Sr<sub>3</sub>Ca<sub>2</sub>Cu in #71 was studied in DFT (r2SCAN), where its field gradient Vzz (Ca) equals 0.65 ×10²¹ V/m², its field gradient's asymmetry (Ca) equals 0.52, its quadrupole coupling size (Ca) equals 0.638 MHz, its highest NQR line (Ca) equals 0.133 MHz, its field gradient Vzz (Cu) equals -1.09 ×10²¹ V/m² and its field gradient's asymmetry (Cu) equals 0.96.

Y2Co2Te in P63/mmc was studied in DFT (r2SCAN), where its field gradient Vzz (Te) equals 8.23 ×10²¹ V/m² and its field gradient's asymmetry (Te) equals 0.00.